CaMg2Pd2Sn2 (R-3m, #166) was studied in DFT-r2SCAN, where its ⟨q_Bader⟩(Ca) equals 1.40 e, its ⟨q_Bader⟩(Mg) equals 1.55 e, its ⟨q_Bader⟩(Pd) equals -1.38 e and its ⟨q_Bader⟩(Sn) equals -0.87 e.
ScMnAsO (P4/nmm, #129) (↑↓↑↓ spin order) was studied in DFT (LDA), where its max. atomic spin moment m_s equals 2.406 μB.